Simulation summary

| Formula | Space group | Case | Functional | Absorption coefficient α at λ = 248 nm from the HSE06 band structure [per μm] | Independent-particle optical dielectric constant from the HSE06 band structure |
|---|---|---|---|---|---|
| monoclinic PtGaIrSiS2 | P21, monoclinic | wavelength: 248 | HSE06 with independent particles | 108.48 | 12.11 |